Calculations on Sc$_2$O$_2$S (space group P$\bar{3}$m1) with PET-OMAD-S (machine-learned potential) yield a lowest optical phonon at the zone centre (negative if imaginary) of 190.7 cm⁻¹, a mean linear thermal expansion coefficient at 300 K of 9.107 10⁻⁶/K, a thermal expansion coefficient across the c axis at 300 K of 7.421 10⁻⁶/K, a thermal expansion coefficient along the c axis at 300 K of 12.48 10⁻⁶/K, a mean Grüneisen parameter at 300 K of 1.548 and a heat capacity at constant pressure at 300 K of 102.00 J/(mol K).
Calculations on the (100) surface of CaCo2Sb2 (space group I4/mmm) (8.5 Å film) with PBEsol+DMFT yield an electronic heat capacity coefficient γ of 39.705 mJ/(mol K²).
With r2SCAN, we obtain for Ca$_3$Zn$_2$Sn$_7$ intermetallic (space group P2/m) an energy above hull of 121 meV/atom, a cohesive energy of 2.98 eV/atom, a states at Fermi level of 0.35 per eV per atom, an unenhanced Sommerfeld coefficient of 10.0 mJ/(mol K²), a density of 5.68 g/cm³ and a formation energy with spin-orbit coupling of -0.311 eV/atom.
With r2SCAN, we obtain for Ba$_3$YIrO$_6$ (barium yttrium iridium oxide) (space group R$\bar{3}$c) a vibrational entropy (50 K) of 25 J/(mol K), a vibrational entropy (100 K) of 85 J/(mol K), a vibrational entropy (200 K) of 196 J/(mol K), a vibrational entropy (298 K) of 282 J/(mol K), a vibrational entropy (600 K) of 456 J/(mol K) and a vibrational entropy (1000 K) of 593 J/(mol K).
Calculations on ordered Sr$_{0.5}$Ca$_{0.5}$Au (space group P4/mmm) with r2SCAN yield an energy above hull of 51 meV/atom, a cohesive energy of 3.47 eV/atom, a states at Fermi level of 0.66 per eV per atom, an unenhanced Sommerfeld coefficient of 3.10 mJ/(mol K²), a density of 8.50 g/cm³ and a formation energy with spin-orbit coupling of -0.786 eV/atom.
Calculations on Ta$_4$Ni$_9$Cu$_3$ intermetallic (space group Pmm2) with r2SCAN yield an energy above hull of 24 meV/atom, a cohesive energy of 5.58 eV/atom, a states at Fermi level of 0.45 per eV per atom, an unenhanced Sommerfeld coefficient of 17.0 mJ/(mol K²), a density of 12.24 g/cm³ and a formation energy with spin-orbit coupling of -0.248 eV/atom.
Calculations on TiRuRhZn intermetallic (space group P4mm) with r2SCAN yield an energy above hull of 35 meV/atom, a cohesive energy of 5.11 eV/atom, a states at Fermi level of 0.48 per eV per atom, an unenhanced Sommerfeld coefficient of 4.56 mJ/(mol K²) and a density of 9.48 g/cm³.
Calculations on HgC$_4$N$_2$H$_4$Cl$_2$ (space group Imma) with r2SCAN+rVV10 yield an isochoric heat capacity (50 K) of 60 J/(mol K), an isochoric heat capacity (100 K) of 99 J/(mol K), an isochoric heat capacity (200 K) of 133 J/(mol K), an isochoric heat capacity (298 K) of 160 J/(mol K), an isochoric heat capacity (600 K) of 226 J/(mol K) and an isochoric heat capacity (1000 K) of 269 J/(mol K).
With r2SCAN, we obtain for Sc$_4$NiZn$_3$ intermetallic (space group P4/mmm) an energy above hull of 4 meV/atom, a cohesive energy of 3.57 eV/atom, a states at Fermi level of 0.72 per eV per atom, an unenhanced Sommerfeld coefficient of 13.52 mJ/(mol K²) and a density of 5.10 g/cm³.
Calculations on CuAsO$_4$ (space group C2/m) with r2SCAN+rVV10 yield a vibrational entropy (50 K) of 5.4 J/(mol K), a vibrational entropy (100 K) of 19.8 J/(mol K), a vibrational entropy (200 K) of 56.4 J/(mol K), a vibrational entropy (298 K) of 91.8 J/(mol K), a vibrational entropy (600 K) of 176.4 J/(mol K) and a vibrational entropy (1000 K) of 247.8 J/(mol K).
With PBEsol+DMFT, we obtain for La2Rh3Hg (space group R-3m) an electronic heat capacity coefficient γ of 12.534 mJ/(mol K²).
With r2SCAN+rVV10, harmonic, at constant volume, we obtain for Ag$_7$CuI$_8$ (silver copper iodide) (space group F$\bar{4}$3m) (element: Ag) a harmonic heat capacity at 298 K by r2SCAN of 392 J/(mol K).
Calculations on Ag$_3$TaS$_4$ (silver tantalum sulfide) (space group P$\bar{4}$3m) with harmonic phonons in HSE06 (as a correction to r2SCAN's) yield a vibrational entropy at 298 K by HSE06 of 300.0 J/(mol K), a harmonic heat capacity at 298 K by HSE06 of 183.2 J/(mol K), a ratio of the lowest phonon gap's upper edge to its lower (1 if there is no gap) by HSE06 of 1.34, a highest phonon at Γ without the LO shift by HSE06 of 413 cm⁻¹, a most imaginary phonon (negative, or 0 if there is none) by HSE06 of 0 cm⁻¹ and a lowest optical phonon at Γ (negative if imaginary) by HSE06 of 42 cm⁻¹.
With r2SCAN, we obtain for Mg$_5$Zr intermetallic (space group P$\bar{1}$) an energy above hull of 43 meV/atom, a cohesive energy of 2.34 eV/atom, a states at Fermi level of 0.60 per eV per atom, an unenhanced Sommerfeld coefficient of 8.40 mJ/(mol K²) and a density of 2.64 g/cm³.
With PBEsol+DMFT, we obtain for Ru3Co2Rh3 (space group Pmm2) an electronic heat capacity coefficient γ of 40.832 mJ/(mol K²).
Calculations on SiC (space group I2$_1$2$_1$2$_1$) with r2SCAN yield a lowest optical phonon at the zone centre (negative if imaginary) of 251.7 cm⁻¹, a mean linear thermal expansion coefficient at 300 K of 2.623 10⁻⁶/K, a mean Grüneisen parameter at 300 K of 0.644, a heat capacity at constant pressure at 300 K of 30.54 J/(mol K) and an entropy at 298.15 K of 21.78 J/(mol K). Experimentally, SiC (hexagonal, P63mc) has a linear thermal expansion coefficient of 4 10⁻⁶/K (single crystal, whisker). Experimentally, SiC (phase not stated) has a Grüneisen parameter of 0.76 (300 K), a heat capacity of 26.8 J/(mol K) (ceramic, 298 K, hot-pressed) and a standard entropy of 16.61 J/(mol K) (298.15 K).
Calculations on CrPd4Cu3 (space group P4/mmm) with r2SCAN yield an energy above hull of 0.0 meV/atom, a cohesive energy of 4.08 eV/atom, a states at Fermi level of 0.48 per eV per atom, an unenhanced Sommerfeld coefficient of 9.04 mJ/(mol K²) and a density of 10.22 g/cm³.
Calculations on scheelite ZrGeO$_4$ (at p = 10 GPa) with PBEsol yield a lowest optical phonon at the zone centre (negative if imaginary) of 162.5 cm⁻¹, a mean linear thermal expansion coefficient at 300 K of 3.189 10⁻⁶/K, a mean Grüneisen parameter at 300 K of 0.870, a heat capacity at constant pressure at 300 K of 105.72 J/(mol K) and an entropy at 298.15 K of 92.34 J/(mol K).
With PBEsol+DMFT, we obtain for Co$_3$CuAl$_2$ intermetallic (space group P4mm) (under biaxial strain of -3% in the (001) plane) an electronic heat capacity coefficient γ of 40.416 mJ/(mol K²).
With PET-MAD, harmonic, at constant volume, on a structure that the potential relaxed and DFT didn't, we obtain for TiGa$_2$Sn$_2$ intermetallic (space group Immm) a harmonic heat capacity at 298 K by a learned potential of 119.5 J/(mol K).
With r2SCAN, we obtain for La$_2$Au$_2$Al$_3$ intermetallic (space group C2/m) an energy above hull of 95 meV/atom, a cohesive energy of 4.33 eV/atom, a states at Fermi level of 0.57 per eV per atom, an unenhanced Sommerfeld coefficient of 9.45 mJ/(mol K²), a density of 8.05 g/cm³ and a formation energy with spin-orbit coupling of -0.711 eV/atom.
Calculations on ordered PtS$_{0.5}$Se$_{0.5}$ (space group P$\bar{4}$m2) with r2SCAN yield an entropy at 298.15 K of 62.78 J/(mol K).
With r2SCAN, we obtain for Au<sub>2</sub>CuMg (space group P4/mmm) an energy above hull of 27 meV/atom, a cohesive energy of 3.44 eV/atom, a states at Fermi level of 0.29 per eV per atom, an unenhanced Sommerfeld coefficient of 2.76 mJ/(mol K²), a density of 12.67 g/cm³ and a formation energy with spin-orbit coupling of -0.342 eV/atom.
Calculations on CoPtCu4 (space group P-3m1) with PBEsol+DMFT yield an electronic heat capacity coefficient γ of 49.302 mJ/(mol K²).